Crystal & Space group & Case & Method & Remark & Result \\
\hline
ordered Mg₀.₂₅Cd₀.₇₅Te & P-43m & V_{Mg} & r2SCAN+rVV10 with HSE06 band edges & further charges may be stable & unpaired electrons (charge +2) 0.00; unpaired electrons (charge -1) 1; unpaired electrons (charge -2) 0.00 \\
BaV₂F₆ & P-31m & v_{V}⁰, 27 atoms per supercell, pure elements as reference & hybrid DFT (HSE06) & not the ground state; doubtful: it includes the strain energy of another functional's geometry & formation energy 2.8 eV \\